At the HSE06 level, BaCoS₂O₈ (C2/m, #12) (remark: other calculations of this phase find no net moment) shows a magnetic moment per formula unit of 3.0 μB.

At the vdW-DF-cx level, LiCrSSe (R3m, #160) (remark: another spin order may be lower) shows a magnetic moment of 3.0 μB/formula unit.